Computed values

RuCo$_2$NiAl$_2$ (space group P3m1) / PBEsol+DMFT / γ: 33.522 mJ/(mol K²)
Ho$_2$Fe$_3$Si$_5$ (space group P4/mnc) / r²SCAN / energy above the ground-state hull: 0.0 meV/atom / DOS at the Fermi level: 0.30 per eV per atom / bare Sommerfeld coefficient: 7.2 mJ/(mol K²) / ρ: 7.34 g/cm³ / total mag. moment w/o 4f contribution: 0.00 μB per formula unit
TiNi2Pt (space group P4/mmm), +1.5% biaxial strain in the (001) plane / PBEsol+DMFT / γ: 2.924 mJ/(mol K²)
melt-quenched amorphous Hf$_{16.6}$Al$_{15.8}$Si$_{8.1}$O$_{32.8}$N$_{26.8}$ / r²SCAN+rVV10 (remark: a learned potential made the glass) / phonon entropy at 300 K: 1.92 k_B per atom / ZPE: 84.8 meV/atom
amorphous calcium-zirconium-magnesium-phosphorus (59 at.% Ca, 20 at.% Zr, 16 at.% Mg and 5 at.% P) / r²SCAN (remark: a learned potential made the glass; the alloy has partly unmixed) / DOS at the Fermi level: 0.99 per eV per atom / Sommerfeld constant from the bare density of states: 2.8 ×10⁻⁴ k_B/K per atom
Ti$_2$SiF$_2$ (space group P$\bar{3}$m1) / PBEsol+DMFT / γ: 12.160 mJ/(mol K²)
Y$_2$Se$_2$S (space group Immm) / r²SCAN+rVV10 / isochoric heat capacity C$_V$ at T = 50 K: 39.0 J/(mol K) / isochoric heat capacity C$_V$ at T = 100 K: 83.0 J/(mol K) / isochoric heat capacity C$_V$ at T = 200 K: 111.0 J/(mol K) / isochoric heat capacity C$_V$ at T = 298 K: 118.0 J/(mol K) / isochoric heat capacity C$_V$ at T = 600 K: 123.0 J/(mol K) / isochoric heat capacity C$_V$ at T = 1000 K: 124.0 J/(mol K)
Zr3Pd12Ag (space group P4/mmm) / r²SCAN / energy above the ground-state hull: 0.0 meV/atom / cohesive energy (E$_{coh}$): 4.99 eV/atom / DOS at the Fermi level: 0.28 per eV per atom / bare Sommerfeld coefficient: 10.4 mJ/(mol K²) / ρ: 10.83 g/cm³
Ni3ZnC (space group Pm-3m) / PBEsol+DMFT / γ: 12.160 mJ/(mol K²)
Heusler Co$_2$MnGa / r²SCAN, quasi-harmonic to first order, at constant pressure, with the electrons' part, if any / r2SCAN isobaric heat capacity at 300 K: 95.6 J/(mol K)
melt-quenched amorphous germanium-tellurium-sulfur (5 at.% Ge, 45 at.% Te and 50 at.% S) / r²SCAN+rVV10 (remark: a learned potential made the glass) / phonon entropy at 300 K: 4.91 k_B per atom / ZPE: 29.8 meV/atom
Cs$_2$Zn$_3$O$_4$ (space group Ibam) / r²SCAN / isochoric heat capacity C$_V$ at T = 50 K: 62.1 J/(mol K) / isochoric heat capacity C$_V$ at T = 100 K: 112.5 J/(mol K) / isochoric heat capacity C$_V$ at T = 200 K: 170.1 J/(mol K) / isochoric heat capacity C$_V$ at T = 298 K: 194.4 J/(mol K) / isochoric heat capacity C$_V$ at T = 600 K: 216.0 J/(mol K) / isochoric heat capacity C$_V$ at T = 1000 K: 221.4 J/(mol K)
C14 TaCo$_2$ (space group P6$_3$/mmc) / PBEsol+DMFT / γ: 12.540 mJ/(mol K²)
TiNb$_3$W$_3$Al (space group R3), +1.5% uniaxial strain along [11-20], other dimensions held / PBEsol+DMFT / γ: 9.176 mJ/(mol K²)
Hf₂VMoGa₂ (space group P-4m2, No. 115) / PBEsol+DMFT / γ: 9.216 mJ/(mol K²)
Ba$_3$MgIr$_2$O$_9$ (space group P$\bar{3}$m1) / r²SCAN / energy above the ground-state hull: 9 meV/atom / cohesive energy (E$_{coh}$): 5.32 eV/atom / DOS at the Fermi level: 0.17 per eV per atom / bare Sommerfeld coefficient: 6.1 mJ/(mol K²) / ρ: 8.12 g/cm³ / formation energy per atom including spin-orbit coupling: -2.158 eV/atom
ordered Ba$_{0.5}$Ca$_{0.5}$RuO$_4$ (space group R$\bar{3}$) / r²SCAN / isochoric heat capacity C$_V$ at T = 50 K: 35.4 J/(mol K) / isochoric heat capacity C$_V$ at T = 100 K: 69.0 J/(mol K) / isochoric heat capacity C$_V$ at T = 200 K: 102.0 J/(mol K) / isochoric heat capacity C$_V$ at T = 298 K: 118.2 J/(mol K) / isochoric heat capacity C$_V$ at T = 600 K: 138.6 J/(mol K) / isochoric heat capacity C$_V$ at T = 1000 K: 145.2 J/(mol K)
beta-Ba$_3$Y(BO$_3$)$_3$ / r²SCAN / isochoric heat capacity C$_V$ at T = 50 K: 66 J/(mol K) / isochoric heat capacity C$_V$ at T = 100 K: 149 J/(mol K) / isochoric heat capacity C$_V$ at T = 200 K: 230 J/(mol K) / isochoric heat capacity C$_V$ at T = 298 K: 277 J/(mol K) / isochoric heat capacity C$_V$ at T = 600 K: 349 J/(mol K) / isochoric heat capacity C$_V$ at T = 1000 K: 378 J/(mol K)
rhombohedral yttrium oxyfluoride (YOF) (space group R$\bar{3}$m) / r²SCAN, quasi-harmonic to first order, at constant pressure, with the electrons' part, if any / r2SCAN isobaric heat capacity at 300 K: 63.3 J/(mol K)
CoMn$_4$O$_8$ (space group C2/m) / r²SCAN+U / isochoric heat capacity C$_V$ at T = 50 K: 21 J/(mol K) / isochoric heat capacity C$_V$ at T = 100 K: 68 J/(mol K) / isochoric heat capacity C$_V$ at T = 200 K: 172 J/(mol K) / isochoric heat capacity C$_V$ at T = 298 K: 234 J/(mol K) / isochoric heat capacity C$_V$ at T = 600 K: 296 J/(mol K) / isochoric heat capacity C$_V$ at T = 1000 K: 315 J/(mol K)
BTe (space group R-3m) / r²SCAN+rVV10 / S$_{vib}$(50 K): 4.8 J/(mol K) / S$_{vib}$(100 K): 15.2 J/(mol K) / S$_{vib}$(200 K): 32.6 J/(mol K) / S$_{vib}$(298 K): 46.6 J/(mol K) / S$_{vib}$(600 K): 76.2 J/(mol K) / S$_{vib}$(1000 K): 100.4 J/(mol K)
ordered RbCdSb$_{0.5}$P$_{0.5}$ (space group P$\bar{6}$m2) / r²SCAN+rVV10 / energy above the ground-state hull: 60 meV/atom / cohesive energy (E$_{coh}$): 2.20 eV/atom / DOS at the Fermi level: 0.02 per eV per atom / bare Sommerfeld coefficient: 0.15 mJ/(mol K²) / ρ: 4.59 g/cm³ / formation energy per atom including spin-orbit coupling: -0.428 eV/atom
La$_5$Ge$_2$Bi$_2$ (space group Cmce) / r²SCAN+rVV10 / energy above the ground-state hull: 31 meV/atom / cohesive energy (E$_{coh}$): 4.88 eV/atom / DOS at the Fermi level: 0.73 per eV per atom / bare Sommerfeld coefficient: 15.39 mJ/(mol K²) / ρ: 7.23 g/cm³ / formation energy per atom including spin-orbit coupling: -1.060 eV/atom
AgTeF$_6$ (space group P$\bar{3}$1c) / r²SCAN / energy above the ground-state hull: 102 meV/atom / cohesive energy (E$_{coh}$): 3.16 eV/atom / DOS at the Fermi level: 0.24 per eV per atom / bare Sommerfeld coefficient: 4.56 mJ/(mol K²) / ρ: 4.02 g/cm³ / formation energy per atom including spin-orbit coupling: -1.847 eV/atom